TaMo$_2$Se$_2$Te$_4$ (space group P3m1, no. 156)
functional: BEEF-vdW
unit cell volume (9 atoms): 238.1 Å³

vanadium niobium carbide VNbC$_2$ (space group P-6m2, no. 187)
functional: PET-OMat-S (machine-learned potential)
unit cell volume (Z = 1): 40.77 Å³
volume per atom: 10.19 Å³

Hf-Co-Ag compound Hf$_2$Co$_2$Ag (space group P4/mbm, no. 127)
functional: r2SCAN+rVV10
unit cell volume: 156.1 Å³
number of atoms in the cell: 10
volume per atom: 15.61 Å³

ordered ZnS₀.₂₅Se₀.₂₅Te₀.₅ (space group I-42m, tetragonal)
functional: vdW-DF3-opt1
unit cell volume: 389.9 Å³
number of atoms in the cell: 16

tetragonal scheelite BiVO$_4$ (space group I4$_1$/a, no. 88)
functional: GGA-PBEsol
unit cell volume (24 atoms): 302.3 Å³

Ru-Mo compound Ru$_3$Mo (space group Pmmm, no. 47)
functional: GGA-PBEsol
unit cell volume (4 atoms): 55.38 Å³

Zn$_5$S$_3$Se$_2$ (space group R3m, no. 160)
functional: Stillinger-Weber (force field)
unit cell volume (hexagonal axes): 632.8 Å³
number of formula units Z: 3

SrPd2P2 (space group I4/mmm)
functional: GGA-PBEsol
unit cell volume: 172.3 Å³
number of atoms in the cell: 10

Fe$_2$SiO$_4$ (space group R-3, no. 148)
functional: r2SCAN+U
unit cell volume (hexagonal axes, 42 atoms): 421.3 Å³

tungsten nitride WN (space group P6$_3$/mmc, no. 194)
functional: PET-OMat-S (machine-learned potential)
unit cell volume (8 atoms): 81.79 Å³

Cu3AgZn2Sn2S8 (space group P1)
functional: PET-OMat-S (machine-learned potential)
unit cell volume (16 atoms): 339.1 Å³

C12H9BrN2O2S (space group P-1)
functional: r2SCAN+rVV10
unit cell volume: 575.6 Å³
number of atoms in the cell: 54

sodium aluminum tungsten oxide NaAlWO$_5$ (space group Cc, no. 9)
functional: r2SCAN meta-GGA
unit cell volume: 399.0 Å³
number of formula units Z: 4

Eu-Bi compound EuBi$_3$ (space group P4/mmm, no. 123)
functional: PET-OMat-S (machine-learned potential)
unit cell volume: 127.2 Å³
number of atoms in the cell: 4

zirconium titanium tin sulfide ZrTiSnS$_6$ (space group P3m1, no. 156)
functional: r2SCAN+rVV10
unit cell volume (9 atoms): 195.7 Å³

vanadium copper antimonide VCuSb (space group P4/nmm, no. 129)
functional: r2SCAN meta-GGA
unit cell volume (6 atoms): 100.1 Å³

1T-NbS2 (space group P-3m1)
functional: DFT-LDA
unit cell volume: 53.60 Å³
number of atoms in the cell: 3
volume per atom: 17.87 Å³

ordered In$_{0.75}$Ga$_{0.25}$P (space group Amm2, no. 38)
functional: GGA-PBEsol
unit cell volume: 384.3 Å³
number of atoms in the cell: 16

yttrium hafnium nitride YHf$_3$N$_3$ (space group R-3m, no. 166)
functional: r2SCAN meta-GGA
unit cell volume (hexagonal axes, 42 atoms): 588.0 Å³

SiGe$_7$ (space group Pmm2, no. 25)
functional: GGA-PBE
unit cell volume: 188.1 Å³
number of formula units Z: 1

tantalum molybdenum silicide Ta$_2$MoSi$_6$ (space group Immm, no. 71)
functional: PET-OMat-S (machine-learned potential)
unit cell volume (Z = 2): 258.5 Å³

K2B4O7 (space group P-1)
functional: r2SCAN0
unit cell volume (52 atoms): 612.6 Å³

bismuth tin telluride Bi$_2$SnTe$_4$ (space group R-3m, no. 166)
functional: r2SCAN+rVV10
unit cell volume (hexagonal axes, 21 atoms): 715.9 Å³

tin fluoride SnF$_3$ (space group Fm-3m, no. 225)
functional: WC
unit cell volume (32 atoms): 647.7 Å³